First-principles data

compound & space group & functional & VB1–VB2 splitting [eV] \\
\hline
W2Ba3O9 & R-3m & r2SCAN & 0.00 \\
CsAsCl4 & P21 & r2SCAN+rVV10 & 0.00 \\